SrSO₄ (No. 181), 300 K | DFT (r2SCAN) | phonon frequency below which 50% of the heat is carried: 50 cm-1 | phonon frequency below which 90% of the heat is carried: 130 cm-1
MnRhCoSi (No. 216) | WC | electronic DOS in a window of about ±0.2 eV centered on the Fermi energy: 0.275 states/eV per atom | Fermi velocity averaged over the Fermi surface: 5.798 10⁵ m/s | spin polarization ratio near the Fermi energy: 87.70 % | maximum spin magnetic moment on a single atom: 3.220 μB
TlVSbCl6 (P312) | r²SCAN+U+rVV10 | ΔHf: -1.21 eV atom⁻¹
BiAu3O6 (C2/m) | DFT (r2SCAN) | max. polar LO freq.: 703 cm-1
Ca₆TiO₈ (No. 225) | hybrid DFT (HSE06) | calculated direct band gap: 5.20 eV | calculated electronic band gap Eg with SOC included: 5.18 eV
Cr₅Ge (No. 12) | DFT (r2SCAN) | atomic volume: 13.6 A^3/atom
BiCu₃S₃ (No. 19), substitutional F impurity at the S site, 4a site at (0.09, 0.81, 0.43) | hybrid DFT (HSE06) | transition level (+1/-1) above Ev: 1.03 eV | transition level (+1/-1) below Ec: 0.68 eV
SrLaAuSe₂S (No. 63) | r²SCAN+rVV10 and r²SCAN | main Raman peak position: 170 cm-1 | Raman peak area percent (strongest line): 35 | scattering efficiency of the strongest Raman-active phonon: 1200 ×10⁻⁹ per cm per sr | Raman scattering efficiency integrated over the whole spectrum: 3600 ×10⁻⁹ per cm per sr | average electronic permittivity εel: 7.17
CaAuGa₃ (No. 63) | DFT (r2SCAN) | DOS at EF: 0.31 per eV per atom
C14 WBe₂ | DFT (r2SCAN) (remark: metallic, and in good metals electrons carry most of the heat) | electronic contribution to the thermal conductivity at 300 K (Wiedemann–Franz law): 21 W/m-K | Pugh ratio (K/G): 1.23 | longitudinal wave speed cL: 6.65 km s⁻¹ | sound velocity vT (shear mode): 4.15 km s⁻¹ | Debye sound velocity vD: 4.58 km s⁻¹ | Debye characteristic temperature: 624 K | lower limit of lattice thermal conductivity: 1.7 W/m-K
WCo₂Zn (No. 123) | RPA@r²SCAN (remark: doubtful: it includes the strain energy of another functional's geometry) | ΔHf: 0.06 eV atom⁻¹
ZrTiSnS₆ (No. 8) | HSE06+D3(BJ) | atomic volume: 20.6 A^3/atom
MgZrN₂ (No. 141), interstitial H | hybrid DFT (HSE06) | donor level (+1/0) above Ev: 1.60 eV | donor ionization energy (+1/0): 0.00 eV
Cs₃HIBr (No. 11) | r²SCAN+rVV10 | electron effective mass along [010]: 0.50 m_0 | electron effective mass at 21° from [101]: 0.65 m_0 | electron effective mass at 4° from [101̄]: 1.2 m_0
Na₃Pr₂NdSe₆ (No. 12) | r²SCAN+rVV10 | mh* (⊥ ab plane): 0.60 m_0 | a-axis hole effective mass: 1.8 m_0 | effective hole mass parallel to b: 1.8 m_0
rhombohedral Sb (R-3m) | r²SCAN+rVV10 | incompressibility: 40 GPa [experiment: bulk modulus = 38.3 GPa (measurement temperature between 1 and 300 K)]
Hf2Pd on Ge(111) | r²SCAN with HSE06 band edges (remark: this method failed its lab check) | electron injection barrier: 0.34 eV | hole injection barrier: 0.31 eV
ordered In₀.₆Ga₀.₄Sb₀.₈As₀.₂ (No. 119) | PET-OMat-S (machine-learned potential) | atomic volume: 32.5 A^3/atom
W₂MoCr (No. 123) | DFT (r2SCAN) | CIE L*: 80 | CIELAB red-green coordinate a*: -1 | CIE 1976 b* coordinate: -2 | chroma C*: 2
C₄H₇KO₆ (No. 9) | r²SCAN+rVV10 | ΔE_hull: 103 meV atom⁻¹ | cohesive energy (E_coh): 4.61 eV atom⁻¹ | mass per unit volume: 1.83 g/cm3
Mn₂CoIn (No. 44) | r²SCAN + spin-orbit coupling | Co orbital magnetic moment (spin quantization axis along b): 0.061 μB | local orbital moment on Co for spin quantisation along the a axis: 0.065 μB
Sm₃SbO₃ (No. 12) | DFT (r2SCAN) | single-crystal elastic constant C46: 2.0 GPa
NaInSe₂(011̄2)/cubic hafnium oxide (111) heterojunction | r²SCAN+rVV10 with HSE06 band edges | valence band offset (NaInSe₂ relative to HfO₂): 1.89 eV | conduction band offset (NaInSe₂ relative to HfO₂): -1.76 eV
ordered Ga₀.₂₅Al₀.₇₅As (No. 215), Al vacancy, optimal growth conditions for forming the defect | r²SCAN with HSE06 band edges (remark: further charges may be stable) | formation energy for EF in the middle of the band gap: 2.96 eV